DFT results

[mTASK] rhombohedral Ti8C5 in R-3m, no. 166, Zr substituting for Ti (Zr_Ti) (4-fold site), 12.5% Zr: density of states within about 0.4 eV of the Fermi level = 0.416 states/eV per atom
[LDA] orthorhombic MgAg2TeSe4 in Imma, no. 74: density of states within about 0.4 eV of the Fermi level = 0.347 states/eV per atom
[r²SCAN] tetragonal La2Ni3Zn5 in P-4m2, no. 115, neutral Ni vacancy (V_Ni) (4-fold site), 30-atom cell: density of states within about 0.4 eV of the Fermi level = 0.578 states/eV per atom
[r²SCAN] Nb2Ni2GeSi in Pmc21: density of states within about 0.4 eV of the Fermi level = 0.591 states/eV per atom
[HSE06] monoclinic Ag8Al3Ga3 in Pm, no. 6, Pm order with 42% unlike pairs: density of states within about 0.4 eV of the Fermi level = 0.242 states/eV per atom
[PBEsol] orthorhombic Pt2Ag5Au5 in Pmmm, no. 47, +2% uniaxial strain along [010], other dimensions held: density of states within about 0.4 eV of the Fermi level = 0.386 states/eV per atom, energy relative to the unstrained cell = 3.968 meV/atom, uniaxial stress, positive in tension = 3.732 GPa
[r²SCAN+D3(BJ)-ATM] trigonal ZrTi4NbN6 in P3m1, no. 156: density of states within about 0.4 eV of the Fermi level = 0.400 states/eV per atom
[r²SCAN] tetragonal ScRhIn5 in P4/mmm, no. 123, Y substituting for Sc (Y_Sc), 1 in 4: density of states within about 0.4 eV of the Fermi level = 0.321 states/eV per atom
[HSE06] Sc3Ag3VS8 in R-3m: density of states within about 0.4 eV of the Fermi level = 0.394 states/eV per atom, spin polarisation near the Fermi level = 28.36 %, largest spin moment on one atom = 1.782 μB
[r²SCAN] Mn5BGe3 in P63/mcm, neutral B-on-Mn antisite (8-fold site), 36-atom cell: density of states within about 0.4 eV of the Fermi level = 0.404 states/eV per atom, spin polarisation near the Fermi level = -13.34 %, net spin moment of the cell = 50.08 μB, largest spin moment on one atom = 3.014 μB
[r²SCAN+rVV10+SOC] tetragonal ditantalum silicide (Ta2Si) in I4/mcm, no. 140, Mo substituting for Si (Mo_Si), 1 in 8: density of states within about 0.4 eV of the Fermi level = 0.620 states/eV per atom
[HSE06] orthorhombic La2Cu3Ga in Fmmm, no. 69, neutral antisite La on the Ga sublattice (La_Ga), 36-atom cell: density of states within about 0.4 eV of the Fermi level = 0.682 states/eV per atom
[HSE06] hexagonal SrPtSb in P-6m2, no. 187 (remark: doubtful): density of states within about 0.4 eV of the Fermi level = 0.361 states/eV per atom
[PBEsol] orthorhombic W3Mo13 in Amm2, no. 38, neutral Mo vacancy (V_Mo) (site 3 of 7), 32-atom cell (remark: doubtful): density of states within about 0.4 eV of the Fermi level = 0.591 states/eV per atom
[LDA] monoclinic Ir2Pt2Ni3 in C2/m, no. 12: density of states within about 0.4 eV of the Fermi level = 1.573 states/eV per atom, spin polarisation near the Fermi level = -12.27 %, largest spin moment on one atom = 0.515 μB
[LDA] orthorhombic Ni2CuPb in Pmmn, no. 59: density of states within about 0.4 eV of the Fermi level = 0.599 states/eV per atom
[HSE06] tetragonal YZr2Rh2Pt in I4/mmm, no. 139: density of states within about 0.4 eV of the Fermi level = 0.525 states/eV per atom
[r²SCAN] orthorhombic Ti3Ru3IrPt2Sn3 in Imm2, no. 44, +0.75% uniaxial strain along [100] (remark: doubtful: the average over energy may be far from the value at the Fermi level itself, and can even change the other way): density of states within about 0.4 eV of the Fermi level = 0.322 states/eV per atom
[HISS+SOC] trigonal TaTiVN3 in P3, no. 143: density of states within about 0.4 eV of the Fermi level = 0.190 states/eV per atom
[r²SCAN] rhombohedral Zr3TaWC5 in R3m, no. 160, vanadium substituting for Zr (site 3 of 3), 1 in 12: density of states within about 0.4 eV of the Fermi level = 0.227 states/eV per atom
[PBEsol] hexagonal Nb3S4 in P6_3/m, no. 176, Sb substituting for Nb (Sb_Nb), 1 in 12: density of states within about 0.4 eV of the Fermi level = 0.354 states/eV per atom
[WC] monoclinic NaRuFeP2 in C2, no. 5: density of states within about 0.4 eV of the Fermi level = 0.526 states/eV per atom
[PBEsol] BaMgAu2Zn in F222, I-4m2 order: density of states within about 0.4 eV of the Fermi level = 0.468 states/eV per atom
[MS-PBEl] Ti3Si in Pmmn (remark: doubtful: the average over energy may be far from the value at the Fermi level itself, and can even change the other way): density of states within about 0.4 eV of the Fermi level = 0.867 states/eV per atom
[HSE06] trigonal MgRh2Zn3Si2 in P3m1, no. 156, neutral Zn vacancy (V_Zn) (next to 4 Rh, 3 Si and 4 Zn), 32-atom cell: density of states within about 0.4 eV of the Fermi level = 0.247 states/eV per atom
[rMS-RPBEl] trigonal V3WSi2C6 in P3m1, no. 156, P3m1 order with 8% unlike pairs (remark: doubtful: the average over energy may be far from the value at the Fermi level itself, and can even change the other way): density of states within about 0.4 eV of the Fermi level = 0.464 states/eV per atom
[BLYP] VMo4GeSi2 in I4/mcm: density of states within about 0.4 eV of the Fermi level = 0.603 states/eV per atom
[PBEsol] WNiP in P-62m: density of states within about 0.4 eV of the Fermi level = 0.587 states/eV per atom
[PBEsol] tetragonal Zr2PbO2 in I4/mmm, no. 139: density of states within about 0.4 eV of the Fermi level = 0.467 states/eV per atom
[BEEF-vdW] rhombohedral Y2Zn17 in R-3m, no. 166, +1.2% biaxial strain in the (0001) plane: density of states within about 0.4 eV of the Fermi level = 0.273 states/eV per atom, energy relative to the unstrained cell = 2.150 meV/atom, mean in-plane stress, positive in tension = 1.944 GPa
[PBEsol] FeAl2B2 in P4/mbm: density of states within about 0.4 eV of the Fermi level = 0.382 states/eV per atom, largest spin moment on one atom = 0.001 μB, spin polarisation near the Fermi level = 0.26 %
[HSEsol] monoclinic WPt2Ni2 in C2/m, no. 12, neutral interstitial H (H_i), 30-atom cell: density of states within about 0.4 eV of the Fermi level = 0.462 states/eV per atom